Computed values

Rb₄HCl₃ (P4/mmm), -1.5% biaxial strain in (100), no Poisson relaxation
functional: DFT (PBEsol)
static dielectric constant: 8.2

K2NiF4-type Ba₂PbO₄
functional: DFT (PBEsol)
static dielectric constant: 30.6